Simulation summary

formula	space group	functional	average imaginary part of the interband relative permittivity (800–2500 nm)
Y8AsTe3S3	R-3m	r2SCAN+rVV10	24
Ti2WSn	P4/mmm	r²SCAN	34
Zr3Rh5	Cmcm	r²SCAN	44
Pt3Cu4	R3	r²SCAN	54
Ir3ZnIn2	P4/mmm	r²SCAN	23
Ba2InSi	Amm2	r²SCAN	14
Rh3PdGe4	Pm	r²SCAN	15
La2SnGe	P21/m	r²SCAN	17
Ag4AuZn	Amm2	r²SCAN	37
ScW2Al4	I4/mmm	r²SCAN	31
Ti2TaV2B6	Cmmm	r²SCAN	38
Pt6SnSb	P4/mmm	r²SCAN	17